InGeS3 (C2/m) | HSE06+D3(BJ) | unit cell volume: 435.3 Å³ | number of atoms in the cell: 20
CuI (P-3m1) | r²SCAN | unit cell volume (4 atoms): 110.7 Å³ | volume per atom: 27.68 Å³